First-principles data

formula & symmetry & system & method & result \\
\hline
Sr2Pt4GaSi3 & P-4m2, #115 & - & DFT (r2SCAN) & imaginary part of the interband dielectric function at 0.5 eV 86; imaginary part of the interband dielectric function at 0.75 eV 46; imaginary part of the interband dielectric function at 1 eV 42; imaginary part of the interband dielectric function at 1.25 eV 27; imaginary part of the interband dielectric function at 1.5 eV 21; imaginary part of the interband dielectric function at 2 eV 14 \\
NbTi2Si2C5 & P3m1 & B substituting for C (next to 3 Si and 1 Ti), 1 in 15 & r²SCAN+rVV10 & average DOS within approximately ±0.4 eV of the Fermi level 0.264 states/eV per atom \\
BaCu2TiS3Se & P1, #1 & - & DFT-PBEsol & volume per atom 23 Å^3/atom \\
K3Ca2NpO6 & C2/m, #12 & - & hybrid DFT (HSE06) & calculated min. direct gap 3.22 eV \\
Zr2PtSiGe & I4/m, #87 & fixed Ti2PtSiGe cell & hybrid DFT (HSE06) & calculated E_gap 0.0 eV \\
LiAu3Ga & P2_1/m, #11 & treated as non-magnetic & DFT (r2SCAN) & formation energy -0.3 eV per atom \\
Sc2AsS & R-3m, #166 & - & DFT (r2SCAN) & abs(CQ) for As 4.26 MHz; highest nuclear quadrupole resonance frequency of arsenic 2.13 MHz; principal EFG component Vzz at the S site -0.96 ×10²¹ V/m²; electric field gradient asymmetry η at the sulfur nucleus 0.00; abs(CQ) for S 1.60 MHz; highest nuclear quadrupole resonance frequency of sulfur 0.802 MHz \\
NaIO3 & R3m & - & DFT-PBEsol & static relative permittivity 9 \\
Ce2PuO4Te & P4/mmm, #123 & - & r²SCAN+U & formation energy -3.4 eV per atom \\
chalcopyrite MgGeSb2 & - & - & HSE06 + SOC & intrinsic carrier conc. (T = 600 K) 4.6e+15 cm⁻³; intrinsic carrier conc. (T = 900 K) 2.2e+17 cm⁻³ \\
PtSn3S8 & P2/m, #10 & - & HSE06+D3 & calculated min. direct gap 2.03 eV; ρ_calc 5.36 g/cm³; energy relative to competing phases 0 meV/atom \\
Y4N2SeS2 & C2/m, #12 & 600 K & DFT (r2SCAN) & median group velocity of heat-carrying phonons along the direction of lowest thermal conductivity 2.1 km s⁻¹; median τph (heat carriers, lowest-κ direction) 6.6 ps \\